First-principles data

Calculations on RuCo3Al4 (space group P4/mmm) with mBEEF yield a unit-cell volume (8 atoms) of 93.43 Å³.